{"formula": "NdBi2O4I", "sg": "P4/mmm", "xc": "r²SCAN", "mean Bader charge on neodymium atoms [e]": 2.26, "mean Bader charge on bismuth atoms [e]": 1.83, "mean Bader charge on oxygen atoms [e]": -1.32, "mean Bader charge on iodine atoms [e]": -0.65}
{"formula": "ZnGa4As4S", "sg": "R3m", "case": "neutral S vacancy, S-rich", "xc": "r²SCAN", "formation enthalpy [eV]": 3.5}
{"formula": "melt-quenched amorphous MoSi (atomic ratio Mo:Si = 77:23)", "xc": "r²SCAN", "remark": "a learned potential made the glass", "harmonic lattice specific heat CV at 100 K [J/g·K]": 0.168, "harmonic lattice specific heat CV at 150 K [J/g·K]": 0.224, "harmonic lattice specific heat CV at 200 K [J/g·K]": 0.254, "harmonic lattice specific heat CV at 250 K [J/g·K]": 0.272, "harmonic lattice specific heat CV at 300 K [J/g·K]": 0.282, "harmonic lattice specific heat CV at 400 K [J/g·K]": 0.294}
{"formula": "Ba4As2P", "sg": "I-42d", "xc": "r2SCAN+rVV10", "minimum Ba–P interatomic distance [Å]": 3.25, "minimum Ba–As interatomic distance [Å]": 3.28}
{"formula": "Tl2Zn2CrSe4", "sg": "C2/m", "xc": "r2SCAN+rVV10", "volume per atom [Å^3/atom]": 24}
{"formula": "Fe4Ni", "sg": "I4/m", "xc": "OFR2", "volume per atom [Å^3/atom]": 11}
{"formula": "GaHf4S8", "sg": "R-3m", "xc": "r²SCAN", "elastic shear modulus [GPa]": 23.3, "Young's modulus [GPa]": 54.0, "Poisson's ratio": 0.16, "mass density [g/cm³]": 5.44, "K [GPa]": 16.6, "universal anisotropy index A^U": 5.6}
{"formula": "C12H11NO3", "sg": "P-1", "xc": "r2SCAN+rVV10", "minimum H–N interatomic distance [Å]": 1.03, "minimum C–H interatomic distance [Å]": 1.08, "minimum C–O interatomic distance [Å]": 1.22, "dNN(C–C) [Å]": 1.33}
{"formula": "ordered KRu2As1.5P0.5", "sg": "Amm2", "xc": "HSE06", "ΔHf [eV per atom]": -0.6}
{"formula": "corundum-type indium oxide", "lab value": "density = 7.311 g/cm³ (hexagonal); In2O3 (cubic, Ia-3): cohesive energy = 2152 kJ/mol (atomization energy at 0 K)", "xc": "r²SCAN", "mass density [g/cm³]": 7.23, "decomposition energy (negative if stable) [meV atom⁻¹]": 21, "atomization energy per atom [eV per atom]": 4.47}
{"formula": "cubic GdSb(100) on rhombohedral NaYS2(10-14)", "xc": "r2SCAN+rVV10 with HSE06 band edges", "remark": "this method failed a lab check: a barrier's change between two metals on one substrate; 4f levels left out", "Schottky barrier height for electrons [eV]": 1.02, "Schottky barrier height for holes [eV]": 2.16}
{"formula": "Zn3Cd3Se2Te4", "sg": "P3m1", "xc": "r²SCAN", "average electron effective mass [m_0]": 0.11}
{"formula": "trigonal La2O3(01-11) covered by cubic Al(110)", "xc": "r2SCAN+rVV10", "remark": "this method failed a lab check: work of separation", "work of separation per unit area [J/m²]": 1.09}
{"formula": "monoclinic zirconia", "sg": "P21/c", "case": "gallium–germanium complex (Ga_Zr–Ge_Zr)", "xc": "r²SCAN", "remark": "the host may rearrange around Ga_Zr–Ge_Zr(+1); a level of Ga_Zr–Ge_Zr may be missing", "trap level Et − Ev (+1/0) [eV]": 0.02}
{"formula": "lead sulfide (PbS)", "sg": "Cmcm", "xc": "r2SCAN shifted to the HSE06 gap + SOC", "calculated absorption onset relative to the band gap [eV]": 0.07, "absorption threshold for vertical transitions at α = 10 μm⁻¹ [eV]": 1.79, "direct absorption coefficient at 589 nm [per μm]": 27, "ideal solar conversion efficiency of a 0.5 micron thick PV cell without phonon-assisted absorption [%]": 30.8}
{"formula": "TaNbW2C2", "sg": "Pm", "xc": "PBEsol+DMFT", "largest long-lived d-shell local moment in the paramagnetic state [μ_B]": 0.063, "maximum equal-time d-shell moment [μ_B]": 1.681, "mass enhancement m*/m": 1.018}
{"formula": "Ti3SiO8", "sg": "Cm", "case": "neutral titanium self-interstitial (Ti_i), simulation box of 36 atoms", "xc": "r2SCAN+D3(BJ)", "total magnetization of the cell [μ_B]": 2, "largest local magnetic moment (spin contribution) [μ_B]": 0.939}
{"formula": "La4SnAs2Se", "sg": "P2/m", "xc": "r2SCAN+rVV10", "(ρλ)_max (worst transport axis) [×10⁻¹⁶ Ω m²]": 102}
{"formula": "W2RhPt6", "sg": "C2/m", "xc": "r²SCAN", "absorptive part ε2 of the interband dielectric function averaged from 800 to 2500 nm": 69}
{"formula": "cristobalite-type aluminum phosphate", "sg": "I-4", "case": "(001) in-plane biaxial strain of -3%, no out-of-plane cell relaxation", "xc": "r2SCAN+rVV10", "strain-induced change in total energy [meV atom⁻¹]": 4.726, "⟨σ∥⟩ (tension positive) [GPa]": -1.268}
{"formula": "ScBr3", "sg": "R-3", "xc": "r2SCAN+rVV10", "constant-volume specific heat capacity at 298 K [J/g·K]": 0.335}
{"formula": "MgGa9Al2", "sg": "P6/mmm", "xc": "r²SCAN", "CIELAB lightness L*": 97, "a* coordinate in CIELAB color space": 0.00, "b* coordinate in CIELAB colour space": 0.00, "C* (CIELAB color)": 0.00}
{"formula": "R-3m KSmS2(0001) on P-3m1 MgBr2(0001)", "xc": "r2SCAN+rVV10 with HSE06 band edges", "remark": "4f levels left out", "band offset VBM(KSmS2) − VBM(MgBr2) [eV]": 5.29, "band offset CBM(KSmS2) − CBM(MgBr2) [eV]": 2.92}
{"formula": "ScV2Pt9", "sg": "P4/mmm", "xc": "r²SCAN", "(ρλ)_max (worst transport axis) [×10⁻¹⁶ Ω m²]": 18.0, "degree of transport spin polarisation [%]": -8}